r2SCAN+rVV10 with HSE06 band edges predicts that a native I interstitial (Iᵢ) in orthorhombic Na₂PbI₄ (Cmmm) has an E_ZPL (hole capture, initial charge -1) of 2.19 eV, a relaxation energy for hole capture in charge state -1 of 1.29 eV, a peak emission energy E_em for hole capture at charge -1 (if radiative) of 0.90 eV and a PL FWHM (300 K, hole capture, initial charge -1) of 0.61 eV.

GAM gives orthorhombic ordered Ga₀.₂₅Al₀.₇₅P (Pmm2) (ε_biax = +1.5% in the (100) plane) a static dielectric constant κ of 10.4.

DFT (r2SCAN) predicts that monoclinic TlCuMnTeSe₂ (P2₁/m) has a density of states at the Fermi energy including spin-orbit interaction of 0.36 per eV per atom.

DFT (r2SCAN) predicts that triclinic RbAc(SO₄)₂ (P1̄) has a formation energy relative to the convex hull of 0.0 meV per atom, a cohesive energy of the solid of 5.06 eV atom⁻¹, a theoretical density of 4.77 g/cm^3 and a formation energy with SOC of -2.312 eV atom⁻¹.

DFT (r2SCAN) predicts that orthorhombic Mg₅CuAg₂ (Pbam) has a Cu 3d orbital occupancy per atom of 9.9, an E_F-referenced center of mass of the occupied Cu 3d partial DOS of -3.13 eV, an Ag 4d orbital occupancy per atom of 9.9 and an E_F-referenced center of mass of the occupied Ag 4d partial DOS of -5.47 eV.

PET-OMat-S (machine-learned potential) predicts that cubic WGa₁₂ (Im3̄) has a ΔE_f of 0.03 eV atom⁻¹.

r2SCAN with HSE06 band edges gives a native Rh interstitial (Rhᵢ) in cubic HgRh₂Se₄ (Fd3̄m) (at the defect's most favorable μ limit) a defect formation energy at the valence band maximum (q = +4) of 2.10 eV, a defect formation energy at the valence band maximum (q = +3) of 1.70 eV, a defect formation energy at the valence band maximum (q = +1) of 1.47 eV and a defect formation energy at the valence band maximum (q = 0) of 2.41 eV.

DFT (r2SCAN) predicts that the (100) surface of BaTa2O6 (Pbam) (ending in O over O and O, from the bulk band edges) has a surface ionisation energy of 6.40 eV.

r2SCAN+rVV10 predicts that F-43m NiMnSb(110) on I-42d CuAlSe2(101) has a shortest interatomic distance across the interface of 2.34 angstrom and an interfacial dipole shift of -0.203 eV.

hybrid DFT (HSE06) predicts that monoclinic MgV₅O₁₂ (C2) (ε = +2% along [100], all other strain components zero) has an average nearest-neighbor distance ⟨d_NN⟩ of 1.718 angstrom, a minimum first-shell coordination distance d_min of Mg of 2.075 angstrom and a distance from magnesium to the furthest atom in its first coordination sphere of 2.165 angstrom.

AFQMC on cohesion (against r2SCAN) predicts that orthorhombic ordered Ga₀.₅Al₀.₅N (Pmc2₁) has a ΔE_coh (AFQMC − DFT) of 0.08 eV atom⁻¹.

DFT (PBEsol) gives Sr4GeTeSe4 (I4/m) an atomic volume of 29.5 Å3/atom.

r2SCAN with HSE06 band edges gives Ce on U's site in UO3 (Pm-3m) (in equilibrium with the phases into which the crystal would decompose) (remark: The perfect crystal gains by a distortion that a defect or a carrier set off in another calculation, so it is probably unstable at 0 K, and these numbers are for the undistorted form) a defect formation energy at the valence band maximum (q = -2) of 5.17 eV.

DFT (r2SCAN) gives hexagonal LaAu₂In (P6₃/mmc) an ε_2^inter(0.5 eV) of 78, an ε_2^inter(0.75 eV) of 51, an ε_2^inter(1 eV) of 27, an ε_2^inter(1.25 eV) of 15, an ε_2^inter(1.5 eV) of 12 and an ε_2^inter(2 eV) of 12.

hybrid DFT (HSE06) gives a N–N defect pair (NO–NO) in quartz (silica) (P3₂21) (remark: the host may rearrange around N_O–N_O(+2)) an E_b for N_O• + N_O• ⇌ (N_O-N_O)•• (energy released on pairing) of 1.77 eV.

r2SCAN+U gives FeV3O8 (Cm) an average on-site force constant of Fe of 261 N/m, an average on-site force constant of V of 445 N/m and an average on-site force constant of O of 225 N/m.